Simulation summary

Calculations on Sr2MgAs2 in No. 72 with DFT (r2SCAN) yield a r²SCAN energy gap without spin-orbit interaction of 1.61 eV.
Calculations on TbZrSb in No. 139 with r2SCAN+rVV10 (remark: metallic, and in good metals electrons carry most of the heat) yield a ratio of bulk to shear moduli (K/G) of 1.91, a speed of longitudinal sound waves of 4.25 km/s, a transverse elastic wave velocity vt of 2.36 km/s, an average speed of sound of 2.63 km/s, a Debye temperature of 267 K and a κ_min of 0.58 W m⁻¹ K⁻¹.
Calculations on SrAu10Bi in No. 47 with DFT (r2SCAN) yield an average Bader charge of Sr of 1.52 e, an average Bader charge of Au of -0.21 e and an average Bader charge of Bi of 0.62 e.
Calculations on B2AsP in No. 31 with PBEsol, with HSE06's band energies yield an acoustic-phonon resistivity share ρac/ρ for electrons (nearest 5%) of 45 %, an electron transport lifetime τtr of 300 fs, a μe (best axis, full e–ph matrix elements) of 2200 cm2/V·s, an abs(S) at ne = 10¹⁸ cm⁻³ (same model) of 430 μV/K, a m*_DOS (electrons, HSE06 bands) of 0.77 m_e and a μw (n-type) of 1200 cm2/V·s.
Calculations on the orthorhombic CrB (010)/rhombohedral MgTiO3 (10-14) interface with r2SCAN+rVV10 with HSE06 band edges (remark: this method failed a lab check: a barrier's change between two metals on one substrate) yield a Schottky barrier Φn of 1.12 eV and a Schottky barrier Φp of 4.15 eV.
Calculations on NaScSi2O6 pyroxene with DFT (r2SCAN) yield a size of the Sc NMR quadrupolar coupling CQ of 5.48 MHz, a position of the highest-frequency peak in the scandium NQR spectrum of 1.16 MHz, a principal EFG component Vzz at the Si site of -3.20 ×10²¹ V/m² and an asymmetry parameter of the electric field gradient at Si of 0.10.
Calculations on Ca2PbTe3 in No. 71 (light: 638, lifetime: 1, gap: G0W0, bands: semilocal) with G0W0 from r2SCAN, with r2SCAN's spin-orbit correction yield a calculated band gap Eg in the photovoltaic cell of 2.07 eV.
Calculations on the (101) TaAgAu surface in No. 129 (half a plane of Au termination above TaAg) with DFT (r2SCAN) yield a mean in-plane tensile surface stress of 1.4 N/m.
With r2SCAN+rVV10, we obtain for calcium astatide in No. 164 a calculated bandgap of 3.52 eV.
Calculations on Na3NpO4(OH)2·6H2O in C2/c with r2SCAN+rVV10 yield a ratio of bulk to shear moduli (K/G) of 2.28, a speed of longitudinal sound waves of 4.30 km/s, a transverse elastic wave velocity vt of 2.27 km/s, an average speed of sound of 2.53 km/s, a Debye temperature of 361 K and a κ_min of 1.1 W m⁻¹ K⁻¹.
Calculations on Ruddlesden-Popper Ba2ZrS4 (001)/fergusonite GdNbO4 (110) with r2SCAN+rVV10 yield a work of separation (WoS) of 1.06 J/m2, a minimum interfacial distance of 2.62 Å and an interfacial dipole shift of 0.03 eV.
Calculations on SrPbTeO6 in No. 163 with DFT (r2SCAN) yield a principal EFG component Vzz at the Sr site of -2.36 ×10²¹ V/m², an asymmetry parameter of the electric field gradient at Sr of 0.00, a size of the Sr NMR quadrupolar coupling CQ of 17.4 MHz, a position of the highest-frequency peak in the strontium NQR spectrum of 2.90 MHz, a principal EFG component Vzz at the Pb site of 16.5 ×10²¹ V/m² and an asymmetry parameter of the electric field gradient at Pb of 0.00.
With DFT (r2SCAN), we obtain for CBTS in No. 5 (remark: signs depend on the cell's orientation) a piezoelectric modulus d14 of 8.5 pC/N, a piezoelectric modulus d16 of -3.1 pC/N, a piezoelectric modulus d21 of -1.6 pC/N, a piezoelectric modulus d22 of 0.1 pC/N, a piezoelectric modulus d23 of -0.7 pC/N and a piezoelectric modulus d25 of 15.9 pC/N.
Calculations on TiV2CN2 in No. 8 with DFT-PBEsol yield a ⟨d⟩ from the V site to its 6 NNs of 2.078 Å.
With r2SCAN+SOC, we obtain for TiVSn in I4/mmm a m_orb(V) for M ∥ c of -0.022 μ_B and a mL(V) with spins along the a direction of -0.021 μ_B.
Calculations on Y2RuAl3 in No. 194 with DFT (r2SCAN) yield a principal EFG component Vzz at the Y site of 6.69 ×10²¹ V/m², an asymmetry parameter of the electric field gradient at Y of 0.00, a principal EFG component Vzz at the Ru site of 1.20 ×10²¹ V/m², an asymmetry parameter of the electric field gradient at Ru of 0.00, a size of the Ru NMR quadrupolar coupling CQ of 13.3 MHz and a position of the highest-frequency peak in the ruthenium NQR spectrum of 3.99 MHz.